DFT results

SCAN+rVV10 run on monoclinic ordered MgBr0.5I1.5 (Pm) finished: unit-cell volume = 195.9 Å³, number of atoms in the cell = 6, volume per atom = 32.64 Å³
vdW-DF-cx run on AsI3 (R-3) (remark: it relaxed far from the starting structure) finished: unit-cell volume (hexagonal axes, 24 atoms) = 864.0 Å³
HSE06+D3 run on monoclinic ZrSSe (P2_1/m) finished: unit-cell volume = 148.4 Å³, number of formula units Z = 2
r2SCAN+U run on orthorhombic LiCoCrO4 (Imma) finished: unit-cell volume (28 atoms) = 268.8 Å³, volume per atom = 9.600 Å³
MS-B86bl run on Ta3N5 (Cmcm) finished: unit-cell volume = 412.8 Å³, number of atoms in the cell = 32, volume per atom = 12.90 Å³
r2SCAN-L run on Cs2KSbF6 (Fm-3m) finished: unit-cell volume = 845.5 Å³, number of atoms in the cell = 40, volume per atom = 21.14 Å³
r²SCAN run on monoclinic Ba2BiSbO6 (C2/m) finished: unit-cell volume = 314.4 Å³, number of formula units Z = 2
r2SCAN+rVV10 run on rhombohedral RbBrCl2 (R-3m) finished: unit-cell volume (hexagonal axes) = 350.8 Å³, number of atoms in the cell = 12